crystal, symmetry, functional, remark, result
ε-FeSi, #198, hybrid DFT (HSE06), -, unit cell volume (Z = 4) 84.20 Å³
Hf2ZrGeO8, Pmm2, DFT-PBE, -, unit cell volume 134.3 Å³; number of atoms in the cell 12
Li3Al2, R-3m, RPBE, -, unit cell volume (hexagonal axes) 249.1 Å³; number of formula units Z 3
Mg5ZnS4TeSe, Pm, DFT (r2SCAN), -, unit cell volume 290.0 Å³; number of atoms in the cell 12
Ti6NbMoC4, R3m, DFT-PBEsol, -, "unit cell volume (hexagonal axes, Z = 3) 462.2 Å³"
CrNbF6, #123, r²SCAN+U, -, unit cell volume (Z = 1) 127.6 Å³
LiVO2, #160, DFT (LDA), doubtful, unit cell volume (hexagonal axes) 97.95 Å³; number of atoms in the cell 12
LaTiO2N, #46, DFT (r2SCAN), -, unit cell volume 249.2 Å³; number of formula units Z 4; volume per atom 12.46 Å³
V3AuCu, #107, r²SCAN+SOC, -, unit cell volume 136.2 Å³; number of atoms in the cell 10; volume per atom 13.62 Å³
BaCdAsF, #129, DFT-PBEsol, -, unit cell volume 180.4 Å³; number of formula units Z 2
Ba3As2P4N8O6, P-1, DFT-PBEsol, -, unit cell volume (Z = 1) 311.6 Å³; volume per atom 13.55 Å³
Ac2MnO5, Pnma, r²SCAN+rVV10, -, unit cell volume 426.9 Å³; number of atoms in the cell 32
Mo2RhCu5, #38, DFT (r2SCAN), -, unit cell volume (16 atoms) 206.9 Å³
KZnRuCl6, #149, r²SCAN+rVV10, -, unit cell volume (Z = 1) 230.1 Å³
FeGa2, P4/mmm, DFT (r2SCAN), not the ground state; doubtful, unit cell volume (Z = 1) 44.09 Å³
Ta5Mn24, I-43m, DFT (r2SCAN), -, unit cell volume (58 atoms) 820.1 Å³; volume per atom 14.14 Å³
Gd3ScO, #221, LDA+U, not the ground state, unit cell volume 109.9 Å³; number of formula units Z 1
Fr2CsTe2, #166, r²SCAN+rVV10, -, "unit cell volume (hexagonal axes, 30 atoms) 1551 Å³"
KCeAuSe3, Cmcm, r²SCAN+rVV10, -, unit cell volume (Z = 4) 647.0 Å³
PdNiGe, #129, PET-OMat-S (machine-learned potential), -, unit cell volume 83.00 Å³; number of formula units Z 2
ReSbO5, #19, DFT (r2SCAN), -, unit cell volume 492.2 Å³; number of formula units Z 4
K2AgCuF6, #14, DFT (r2SCAN), -, unit cell volume 290.8 Å³; number of formula units Z 2; volume per atom 14.54 Å³
spinel CdIn2O4, #227, DFT-PBE, -, unit cell volume 808.6 Å³; number of formula units Z 8
Cs2AgAlBr6, Fm-3m, PET-OMat-S (machine-learned potential), -, unit cell volume (Z = 4) 1308 Å³; volume per atom 32.69 Å³
CoFeSb, P4/nmm, r²SCAN+rVV10, -, unit cell volume 93.33 Å³; number of formula units Z 2; volume per atom 15.55 Å³
CoRhAs, #62, DFT (r2SCAN), -, unit cell volume (12 atoms) 155.2 Å³
LiAg2NbSeS3, #8, PET-OMat-S (machine-learned potential), -, unit cell volume (Z = 2) 455.3 Å³
CuAg3V4O12, #71, PET-MAD-S 1.6 (machine-learned potential), -, unit cell volume (Z = 2) 402.6 Å³; volume per atom 10.06 Å³
Rh4Cu, R-3m, DFT-PBEsol, -, unit cell volume (hexagonal axes) 197.5 Å³; number of atoms in the cell 15
K2FeAlO4, #7, r²SCAN+U, -, unit cell volume (16 atoms) 245.6 Å³
ordered Hg0.25Zn0.75Se0.5Te0.5, #160, DFT-PBEsol, -, "unit cell volume (hexagonal axes, 24 atoms) 641.2 Å³"
Li3Mg5, Im-3m, MEAM (force field), -, unit cell volume (16 atoms) 337.9 Å³